Calculated properties

AlP(001)–TaSi₂ interface / r2SCAN / interface energy: 1.68 J/m²
Gd on GaN(10-10) / r2SCAN / interface energy: -2.45 J/m²